Simulation summary

| compound | symmetry | system | functional | remark | result |
|---|---|---|---|---|---|
| lanthanum manganese iron carbide (LaMnFeC2) | No. 119 | - | DFT-r2SCAN | - | ε2^inter(0.5 eV) 39; ε2^inter(0.75 eV) 35; ε2^inter(1 eV) 29; ε2^inter(1.25 eV) 23; ε2^inter(1.5 eV) 23; ε2^inter(2 eV) 17 |
| monoclinic HfO2 | P21/c | N on O's site next to Sn on Hf's site | PBE0 | the host may rearrange around N_O–Sn_Hf(+5); N_O(+5) may not be converged | binding energy (energy released on pairing) for N(O)^5+ + Sn(Hf)^0 -> (N(O)–Sn(Hf))^5+ -0.03 eV |
| Sr-Ca-Pt-Sn compound Sr2CaPt4Sn3 | No. 115 | - | DFT-r2SCAN | - | heat of formation -0.9 eV atom⁻¹ |
| Mg-Pd-In-Ga compound Mg5PdIn2Ga2 | No. 127 | - | DFT-r2SCAN | - | NN Mg–Pd separation 2.72 Å; NN Mg–Ga separation 2.75 Å; NN In–Ga separation 2.85 Å |
| Nb-V-Cr compound Nb3V2Cr | No. 10 | - | DFT-HSE06 | - | cell volume per atom 15 Å³/atom |
| Nb2MnRh3 | Cmmm | - | DFT-r2SCAN | - | reflectivity for light of wavelength 450 nm 60 %; reflectivity for light of wavelength 550 nm 60 %; reflectivity for light of wavelength 633 nm 60 %; reflectivity for light of wavelength 650 nm 60 % |
| Sr-Al-Sn compound Sr3Al2Sn4 | No. 12 | - | DFT-PBEsol | - | heat of formation -0.5 eV atom⁻¹ |
| cesium cadmium gallium bromide (CsCdGaBr4) | No. 11 | - | r²SCAN+rVV10 | - | a-axis hole mass mh,a 0.50 m0; effective mass of holes in the b direction 7.2 m0; hole effective mass perpendicular to the ab plane 15 m0 |
| ordered Cd0.25Zn0.75Se | No. 115 | interstitial zinc | DFT-HSE06 | further charges may be stable | trap level Et − Ev (0/2+) 1.88 eV; trap depth Ec − Et (0/2+) 0.23 eV |
| CaHI | P4/nmm | - | r²SCAN+rVV10 and r²SCAN | - | electron Fröhlich parameter αe 1.58; polaron binding energy E_pol (electron) 68 meV; e⁻ polaron eff. mass 0.69 m0; dimensionless Fröhlich hole–phonon coupling constant 2.13; stabilisation energy of the hole polaron 93 meV; hole-polaron mass m_pol 1.2 m0 |
| rubidium selenide (Rb2Se2) | No. 189 | iodine incorporated on the selenium sublattice, 4h site at (1/3, 2/3, 0.2), under growth conditions most favorable to the defect | r²SCAN+rVV10 with HSE06 band edges | further charges may be stable | defect formation energy at mid-gap 0.62 eV |
| amorphous GeSe | - | - | r²SCAN+rVV10 | a learned potential made the glass; its conductivities tend to be high | Cahill-Pohl minimum thermal conductivity at 300 K 0.37 W m-1 K-1; high-temperature limit of the Cahill-Pohl minimum thermal conductivity 0.38 W m-1 K-1; longitudinal acoustic velocity 2.85 km s⁻¹; transverse acoustic velocity 1.58 km s⁻¹ |
| Cd0.75Mn0.25Se | P63mc | random alloy | r²SCAN+rVV10 | - | calculated density 5.35 g/cc; (V − V_Vegard)/V_Vegard 0.1 % |
| vanadium gallium nitride (V2GaN) | No. 194 | - | DFT-r2SCAN | - | real permittivity ε′ at 633 nm 4.6; imaginary part of the dielectric constant at a wavelength of 633 nm 21 |
| In2Te2Se | No. 9 | - | r²SCAN with spin–orbit coupling | - | intrinsic S(600 K) along the σ_max axis -430 uV/K; intrinsic S(900 K) along the σ_max axis -610 uV/K; undoped Seebeck coefficient along the second-best conducting direction at 600 K -753 uV/K; undoped Seebeck coefficient along the second-best conducting direction at 900 K -298 uV/K; intrinsic thermopower along the third most conductive direction at 600 K -634 uV/K; intrinsic thermopower along the third most conductive direction at 900 K -335 uV/K |
| CuAlTeO6 | No. 102 | - | DFT-r2SCAN | - | absolute local spin moment on Cu including SOC 1.05 Bohr magnetons |
| rhodium bromide (RhBr3) | No. 12 | freestanding sheet, 2 monolayers | PET-MAD-S 1.6+D3(BJ) (machine-learned potential) | - | energy of cleavage 0.3 J/m2 |
| La6Sb2TeS3 | No. 12 | - | r²SCAN+rVV10 | - | absorption cross section per unit volume of a small sphere in water from 400 to 700 nm 14 μm²/μm³; absorption cross section per unit volume of a small sphere in water from 700 to 1350 nm 17 μm²/μm³ |
| tin ruthenium sulfide (SnRuS) | No. 14 | (001) surface plane, Sn termination above S | DFT-r2SCAN | - | surface energy γ 1.0 J/m2 |
| Ag2CdGeTe3Se | No. 8 | p-type conduction | r²SCAN with spin–orbit coupling | The undoped crystal's own electrons and holes change the coefficient by 10 μV/K or more up to 10¹⁸ per cm³ at 300 K, up to 10¹⁹ at 600 K and up to 10²⁰ at 900 K, and the second set's often at heavier doping and lower temperature too. Those values, of which some even have their sign reversed, hang on the gap, and on giving electrons and holes the same relaxation time. r2SCAN usually makes a gap too narrow. HSE06 gives these bands a gap of 0.50 eV | Seebeck coefficient at 900 K and a carrier concentration of 1e+18 cm⁻³ -72 uV/K; Seebeck coefficient at 900 K and a carrier concentration of 1e+19 cm⁻³ 19 uV/K; Seebeck coefficient at 900 K and a carrier concentration of 1e+20 cm⁻³ 243 uV/K; Seebeck coefficient at 900 K and a carrier concentration of 1e+21 cm⁻³ 126 uV/K |
| Pr-Ni compound PrNi5 | No. 191 | - | PBE+D3 | 4f moments left out | magnetization M 0.2 μ_B/atom |
| Ba-Ni-Sn compound BaNiSn3 | No. 107 | - | DFT-r2SCAN | - | heat of formation -0.5 eV atom⁻¹ |
| Ba2CaPt7B2 | R-3m | (0001) surface, ending in Ba over 3 Pt | DFT-r2SCAN | - | E_vac − EF 1.5 eV |
| LaFeF6 | Fm-3m | (001) surface, 12.8 Å film | HSE12 | - | surface IP 9.7 eV |